Calculations on Sc2Po3 (space group C2/m) with r2SCAN+rVV10 yield a DOS(EF) of 0.021 per eV per atom.

With DFT (r2SCAN), we obtain for YNi4Au8 (space group I4/mmm) an Y 4d partial density of states at the Fermi level per eV per Y atom of 0.27, a Ni 3d partial density of states at the Fermi level per eV per Ni atom of 1.04 and an Au 5d partial density of states at the Fermi level per eV per Au atom of 0.11.

With r2SCAN+D3(BJ), we obtain for AgNCO (space group P21/m) a min. optical phonon freq. at Γ (imag. as negative) of 31.04 cm^-1.

With DFT (r2SCAN), we obtain for CaRu2SiC (space group Cmcm) a DOS(EF) of 0.66 per eV per atom.

Calculations on Hf6CoSe2 (space group P-62m) (+0.8% uniaxial strain along [1-100]) with rVV10 yield a mean atomic volume of 19.3 Å^3/atom.

Calculations on CB electrons in cuprous sulfate (space group Fddd) with HSE06 + SOC yield a Seebeck coefficient S at T = 600 K and doping concentration 1e+18 cm⁻³ of -562 μV/K, a Seebeck coefficient S at T = 600 K and doping concentration 1e+19 cm⁻³ of -365 μV/K, a Seebeck coefficient S at T = 600 K and doping concentration 1e+20 cm⁻³ of -179 μV/K and a Seebeck coefficient S at T = 600 K and doping concentration 1e+21 cm⁻³ of -51 μV/K.

Calculations on amorphous SiKNaOx (Si:K:Na = 54:30:16) with r2SCAN+rVV10 (remark: a learned potential made the glass; the cells have voids; this method failed its lab check; its conductivities tend to be low) yield a harmonic (Allen-Feldman) thermal conductivity at 600 K of 0.693 W m⁻¹ K⁻¹.

Calculations on Mg4Sn2Bi (space group P21/m) with DFT (r2SCAN) yield a bare Drude plasma energy of 4.43 eV, a lowest principal unscreened plasma frequency of 3.36 eV, a lowest plasmon excitation energy of 13.05 eV, a LSPR quality factor −ε′/ε″ (λ = 633 nm) of 0.37, a solar absorptance of an opaque sample of 32 % and a daylight transmittance of a 10 nm film of 17 %.

With r2SCAN+rVV10, we obtain for AgZnInTe3 (space group C2221) a mean atomic volume of 31.6 Å^3/atom.

With HSE06 + SOC, we obtain for skutterudite iridium triantimonide an undoped Seebeck coefficient α at 600 K (scattering rate ∝ DOS) of 574 μV/K and an undoped Seebeck coefficient α at 900 K (scattering rate ∝ DOS) of 372 μV/K.

With hybrid DFT (HSE06), we obtain for hydrogen in an interstitial position in wurtz-stannite copper zinc silicon sulfide an E(−/+) - E_VBM of 1.12 eV and an E_CBM - E(−/+) of 1.54 eV.

Calculations on ordered MgS0.25Te0.75 (space group Cm) (+1% biaxial strain in the (001) plane) with DFT-LDA yield a calculated band gap Eg of 1.88 eV.